Compound & Space group & Case & Theory & Remark & q$_{min}$ (most negative stable charge) [e] \\
\hline
cubic Y$_2$O$_3$ & Ia$\bar{3}$, #206 & Ca-Ca pair (Ca$_{Y}$–Ca$_{Y}$) & HSE06 & shallow levels aren't counted & -2 \\